When Sc4Rh3Al16 (P4/mmm) is calculated with r²SCAN, the Sc 3d contribution to N(EF) in states per eV per Sc atom is 0.47, the Rh 4d contribution to N(EF) in states per eV per Rh atom is 0.24 and the Al 3p contribution to N(EF) in states per eV per Al atom is 0.18.

When CaNiPdAl5 (Imm2) is calculated with r²SCAN, the Ca 3d contribution to N(EF) in states per eV per Ca atom is 0.26, the Ni 3d contribution to N(EF) in states per eV per Ni atom is 0.31, the Pd 4d contribution to N(EF) in states per eV per Pd atom is 0.14 and the Al 3p contribution to N(EF) in states per eV per Al atom is 0.27.

When Mn₃Ir (P4/mmm, tetragonal) is calculated with r²SCAN, the Mn 3d contribution to N(EF) in states per eV per Mn atom is 0.32 and the Ir 5d contribution to N(EF) in states per eV per Ir atom is 0.23.

When WMo₁₄Al (P4/mmm, tetragonal) is calculated with r²SCAN, the W 5d contribution to N(EF) in states per eV per W atom is 0.26, the Mo 4d contribution to N(EF) in states per eV per Mo atom is 0.45 and the Al 3p contribution to N(EF) in states per eV per Al atom is 0.17.